rev-vdW-DF2 predicts that magnesium fluorozirconate (MgZrF6) [#12] has a unit cell volume (Z = 2) of 263.6 Å³.
LDA predicts that ordered ZnTe0.5Se0.5 [#156] has a volume of the conventional unit cell of 96.11 Å³ and a number of atoms in the cell of 4.
MACE-MPA-0 (machine-learned potential) gives PbSi2C2Sn [#44] a conventional cell volume of 219.7 Å³ and a number of formula units Z of 2.
LDA gives PbHg4Se2Te3 [#160] a volume of the conventional unit cell (hexagonal axes, 30 atoms) of 996.5 Å³.